Computed values

Task: estimate the Boltzmann equation in the hybrid HSE06 result for Cs₂W₃Mo₃Se₆ (cesium tungsten molybdenum selenide) in P6̄ (temperature: 300).
Answer: HSE06-BTE ⟨κl⟩ at 300 K 2.32 W/(m·K), lattice thermal conductivity along the least conductive direction at 300 K (BTE, HSE06) 0.39 W/(m·K), ratio of maximum to minimum directional lattice thermal conductivity at 300 K from the Boltzmann transport equation with HSE06 16.07, average phonon linewidth as a percentage of frequency at 300 K from a BTE calculation at the HSE06 level 1.37 % and κC/(κP + κC) at 300 K (phonon BTE, HSE06) 2.54 %